rhombohedral Sc2CuZn16 (R3m) was studied in DFT (r2SCAN), where its calculated band gap equals 0.00 eV.
Within DFT (r2SCAN), Cr2FeIr6 (Fmmm) is found to have a volume of 13.6 Å³ per atom.
CB electrons in orthorhombic Ca2AuN (Cmcm) was studied in r²SCAN with spin–orbit coupling (remark: The undoped crystal's own electrons and holes change the coefficient by 10 μV/K or more up to 10²⁰ per cm³ at 300 K, up to 10²⁰ at 600 K and up to 10²¹ at 900 K, and the second set's often at heavier doping and lower temperature too. Those values, of which some even have their sign reversed, hang on the overlap, and on giving electrons and holes the same relaxation time. r2SCAN can close a real gap. HSE06 gives these bands no gap), where its highest power factor over relaxation time (300 K) equals 17 ×10¹⁰ W/(m K² s), its highest power factor over relaxation time (600 K) equals 31 ×10¹⁰ W/(m K² s) and its highest power factor over relaxation time (900 K) equals 34 ×10¹⁰ W/(m K² s).
Within r²SCAN with HSE06 band edges, a vacant fluorine site in orthorhombic RbHfF5 (Cmce) (16g site at (0.14, 0.21, 0.29), under growth conditions most favorable to the defect) is found to have a formation energy with Fermi level in mid gap of -1.80 eV.
The (10-11) surface of MgRu2O6 (P321) (ending in O (out of RuO3) over Ru) was studied in DFT (r2SCAN), where its work function equals 5.97 eV.
RbNb(AsO4)2 (C2/m) was studied in DFT (r2SCAN), where its elastic constant (C11) equals 55.6 GPa, its elastic constant (C12) equals 33.0 GPa, its elastic constant (C13) equals 6.5 GPa, its elastic constant (C22) equals 146 GPa, its elastic constant (C23) equals 15.5 GPa and its elastic constant (C33) equals 30.1 GPa.
Within r²SCAN+rVV10, α-BaZn2As2 is found to have a formation energy of -0.85 eV per atom.
Within DFT (r2SCAN), orthorhombic NdIrGe2 (Immm) is found to have a mean interband ε2 from 800 to 2500 nm of 25.
Within DFT (r2SCAN), the (1 1 0) cubic LaRh3B surface (Pm-3m) (a half layer of Rh termination above LaRhB) is found to have a surface energy of 1.81 J/m².
tetragonal Sr2SeS (P4/nmm) was studied in r²SCAN+rVV10, where its bulk over shear modulus equals 1.51, its longitudinal sound speed equals 4.79 km/s, its transverse sound speed equals 2.84 km/s, its mean sound speed equals 3.14 km/s, its Debye temperature equals 305 K and its minimum lattice thermal conductivity equals 0.62 W/(m K).
Nb2Sn3SSe9 (P3m1) (+1.5% biaxial strain in the (0001) plane) was studied in rev-vdW-DF2, where its calculated band gap equals 0.00 eV.
monoclinic CoSeO3·H2O (P21/c) was studied in r²SCAN+U+rVV10, where its bulk modulus equals 35 GPa.
Within r²SCAN+rVV10 shifted to the HSE06 gap, KCuSeBr6 (C2) is found to have a refractive index at 589 nm (at 20° from c) of 2.61, a refractive index at 589 nm (along b) of 3.57 and a refractive index at 589 nm (at 11° from a) of 3.70.
orthorhombic GaAlAsSb (Pmc21) was studied in DFT (r2SCAN), where its transverse speed of sound in a polycrystal equals 2.846 km/s and its elastic Debye temperature equals 317.7 K.
monoclinic YFeScCrN4 (P21/m) was studied in DFT (r2SCAN), where its density equals 5.65 g/cm³, its energy above competing phases equals 31 meV/atom and its cohesive energy equals 5.70 eV/atom.
Within r²SCAN with spin–orbit coupling, orthorhombic C5HF4N (Pnma) is found to have a valence spin splitting of 0.00 meV, a valence spin splitting coefficient α of 0.00 eV Å, a conduction spin splitting of 0.00 meV and a conduction spin splitting coefficient α of 0.00 eV Å.